Computed values

Crystal, Symmetry, measured, Method, Remark, Pugh's ratio B/G, v_l [km s⁻¹], Transverse wave speed c_T [km s⁻¹], Average sound velocity [km s⁻¹], Characteristic Debye temperature Θ [K], Minimum lattice thermal conductivity [W/m·K]
NbAg7S6, "Pc, #7", -, DFT-r2SCAN, -, 2.69, 2.71, 1.35, 1.52, 163, 0.39
Mg2Ni9O13, C2/m, -, r2SCAN+U, "metallic, and in good metals electrons carry most of the heat", 2.70, 6.84, 3.41, 3.82, 543, 1.7
CuMgP, "P4/nmm, #129", -, DFT-r2SCAN, -, 2.02, 6.14, 3.36, 3.74, 452, 1.2
OsYH5, "Cmcm, #63", -, DFT-r2SCAN, -, 1.79, 4.58, 2.59, 2.88, 417, 1.3
ordered RhIn0.75Al0.25, "P4/mmm, #123", -, DFT-r2SCAN, "metallic, and in good metals electrons carry most of the heat", 2.35, 5.22, 2.72, 3.04, 362, 0.95
FeMn2CoN4, "I-4, #82", -, DFT-r2SCAN, "metallic, and in good metals electrons carry most of the heat", 2.99, 6.62, 3.18, 3.58, 486, 1.5
AlGa2Pt4La, "R-3m, #166", -, DFT-r2SCAN, "metallic, and in good metals electrons carry most of the heat", 2.65, 4.11, 2.06, 2.31, 263, 0.67
C10H14N2O2S, P-1, -, r2SCAN+rVV10, -, 3.16, 3.43, 1.62, 1.82, 256, 0.83
Ga9Ir2, "P21/c, #14", "Ga9Ir2 (Rh2Ga9 type, Pc): Debye temperature 325 K", DFT-r2SCAN, "metallic, and in good metals electrons carry most of the heat", 1.71, 4.56, 2.61, 2.90, 340, 0.84
Fe8Sr8O23, "I4/mmm, #139", -, r2SCAN+U, "metallic, and in good metals electrons carry most of the heat", 1.78, 7.08, 4.01, 4.46, 584, 1.6
melilite-type Be2Nd2SiO7, -, -, DFT-r2SCAN, -, 1.85, 7.25, 4.06, 4.52, 599, 1.7
Ga2Co3Mn, "Cmmm, #65", -, DFT-r2SCAN, "metallic, and in good metals electrons carry most of the heat", 1.86, 5.77, 3.23, 3.59, 470, 1.3